r2SCAN+U predicts that Mn2(AsO4)(OH) (Pnnm) (at 300 K) has a lattice contribution to the thermal conductivity along b within one grain of size 100 nm of 2.4 W/m-K. HSE06, as a correction to r2SCAN+rVV10 predicts that orthorhombic LaO3Y(100) surface (Pnma) has a HSE06 ionization potential of the most stable surface of 6.43 eV and a surface HSE06 electron affinity of 0.11 eV. LAK predicts that TiZrCN (R3m) has a density of states within about 0.2 eV of the Fermi energy of 0.296 states/eV per atom and a Fermi velocity averaged over the Fermi surface of 6.726 10⁵ m/s. r²SCAN predicts that orthorhombic Hf4PtZn3 (Pmm2) has a width of the photon-energy range with hyperbolic dispersion of 0.00 eV and a mean interband ε″ (800–2500 nm) of 44. r²SCAN predicts that orthorhombic Ga2MgPtSr (Imm2) has a bulk modulus K of 66 GPa. r2SCAN+U gives monoclinic Ag3Cl6I2Pu (C2/m) a magnitude of the Pu spin magnetic moment with spin-orbit coupling of 3.73 μB and a net μ_spin (SOC) of 3.30 μB per formula unit. r²SCAN predicts that monoclinic MgPb2Se4Sn (C2/m) has a hole effective mass m_h* harmonically averaged over directions of 0.208 m_0. r²SCAN gives ilmenite-type MgO3Sn (at T = 300 K) a median free path ℓ of the phonons that carry heat of 94 nm, a thermal-conductivity-weighted median phonon group velocity of 3.7 km s⁻¹ and a thermal-conductivity-weighted median phonon lifetime of 20 ps.